Simulation summary

[r2SCAN] Zr3Re3Si2P (P-62m): net spin moment = 0.00 μB per atom
[r2SCAN+D4] PtGaI5Cl2 (P-1): net spin moment = 0.00 μB per atom
[r2SCAN] Mn2FeCrO6 (R3): net spin moment = 0.60 μB per atom
[r2SCAN] topaz (Al2SiO4F2): net spin moment = 0.00 μB per atom
[r2SCAN+rVV10] VS2Br2 (P-1): net spin moment = 0.00 μB per atom
[r2SCAN] CsAgZrSe3 (Cmcm): net spin moment = 0.00 μB per atom
[PBE] KAuTe (P-6m2): net spin moment = 0.00 μB per atom
[r2SCAN+rVV10] RbCrSb (P4/nmm): net spin moment = 1.33 μB per atom
[r2SCAN] AcScO3 (Pnma): net spin moment = 0.00 μB per atom
[r2SCAN] PtGeSe (Pmn21): net spin moment = 0.00 μB per atom
[r2SCAN] CsCl-type caesium bromide (Pm-3m): net spin moment = 0.00 μB per atom
[r2SCAN+rVV10] LiAuSn (P63/mmc): net spin moment = 0.00 μB per atom